Calculated properties

Ba2Ag (space group P-3m1)
functional: r²SCAN+SOC
density of states within about 0.4 eV of the Fermi energy: 1.016 states/eV per atom